{"formula": "triclinic Cr₃Cd₂O₈", "sg": "P1̄", "xc": "r²SCAN+U", "field gradient Vzz (Cd) [×10²¹ V/m²]": -6.55, "field gradient's asymmetry (Cd)": 0.83}
{"formula": "rhombohedral Zn₁₅Mg₂Ca₂", "sg": "R3̄m", "xc": "r2SCAN", "quadrupole coupling size (Mg) [MHz]": 3.14, "highest NQR line (Mg) [MHz]": 0.941}